First-principles data

When the point defect P_Si in HP2-silicon disulfide (site 4e, (x, y, z) = (0.2, 0.13, 0.66), μ limit with the lowest defect E_form) is calculated with r2SCAN with HSE06 band edges, the formation energy with the Fermi level at midgap is 0.66 eV. We ran r2SCAN with HSE06 band edges on the point defect F_O in BaCa2MgO8Si2 (space group P-3) (Wyckoff position 2d (1/3, 2/3, 0.01), most favorable growth conditions for the defect) and found that its formation energy with the Fermi level at midgap is 0.34 eV. When the point defect N_Te in Cd7Te8Zn (space group F-43m) (site 16e, (x, y, z) = (0.87, 0.87, 0.87), μ limit with the lowest defect E_form) is calculated with r2SCAN+rVV10 with HSE06 band edges, the formation energy with the Fermi level at midgap is 2.65 eV. When the point defect H_i in Ca2HfO4 (space group Pbam) (at the defect's most favorable μ limit) is calculated with r2SCAN with HSE06 band edges, the formation energy with the Fermi level at midgap is 1.08 eV.